Cu2SnS3 (Cc) by PBEsol => cell volume V 471.5 Å³, number of atoms in the cell 24, volume per atom 19.65 Å³
Sn2Cd2SiO8 (C2/m) by r2SCAN => volume of the unit cell 335.2 Å³, number of formula units Z 2
chalcopyrite ZnSiP2 by r²SCAN+rVV10 => volume of the conventional unit cell 300.3 Å³, number of formula units Z 4, volume per atom 18.77 Å³
TaZrSe2Te2 (P-3m1) by r²SCAN+D3(BJ) => unit-cell volume (Z = 1) 156.8 Å³
Gd2Ag2TeSe3 (Cm) by r²SCAN+rVV10 => unit-cell volume 414.4 Å³, number of formula units Z 2
ZnCoAsBr (R3m) by PBEsol => unit cell volume (hexagonal axes, Z = 3) 234.3 Å³, volume per atom 19.52 Å³
In2AsN (P4/mmm) by r2SCAN => cell volume (4 atoms) 72.52 Å³, volume per atom 18.13 Å³
In2NiGeO6 (R3) by r²SCAN+U => unit cell volume (hexagonal axes, 30 atoms) 331.5 Å³, volume per atom 11.05 Å³
PtHfSi (F-43m) by PBEsol => unit cell volume 219.9 Å³, number of formula units Z 4, volume per atom 18.33 Å³
V7O8 (C2/m) by r²SCAN+U => cell volume V 309.3 Å³, number of formula units Z 2
Co2RuNi2Al5 (P4mm) by PBEsol => unit cell volume (10 atoms) 118.8 Å³
Al2Te3 (I4_1md) by MS-B86bl => cell volume (Z = 4) 747.0 Å³
BiLi4K2Sb (Pmm2) by PBEsol => volume of the unit cell (8 atoms) 220.6 Å³
Ca8Ge7SiO24 (P-1) by r²SCANh => unit cell volume 404.0 Å³, number of formula units Z 1
Sn2HfSSe5 (Cm) by SevenNet-l3i5+D3(BJ) (machine-learned potential) => unit cell volume 450.1 Å³, number of atoms in the cell 18
RuAsSe (P-1) by r²SCAN+rVV10 => unit cell volume (12 atoms) 210.8 Å³
PdMgF6 (R-3) by r²SCAN+D3(BJ)-ATM => cell volume V (hexagonal axes) 282.9 Å³, number of atoms in the cell 24, volume per atom 11.79 Å³
In2S2Se (Immm) by rev-vdW-DF2 => cell volume V (10 atoms) 252.2 Å³
Ru2VSb (Fm-3m) by r2SCAN => unit cell volume (16 atoms) 241.0 Å³
CoNiC2O6 (R-3) by PET-OMat-S (machine-learned potential) => unit-cell volume (hexagonal axes) 285.5 Å³, number of formula units Z 3, volume per atom 9.518 Å³
TiGeO4 (Pmn2_1) by SevenNet-0+D3(BJ) (machine-learned potential) => cell volume V 120.5 Å³, number of formula units Z 2
In2Au9Ca3 (Immm) by r2SCAN => volume of the unit cell 604.2 Å³, number of atoms in the cell 28, volume per atom 21.58 Å³
GaFe7 (I4/mmm) by MACE-MPA-0 (machine-learned potential) => cell volume V 193.5 Å³, number of formula units Z 2, volume per atom 12.09 Å³
SnZnPAs (Pmm2) by PET-OMat-S (machine-learned potential) => unit-cell volume 98.86 Å³, number of atoms in the cell 4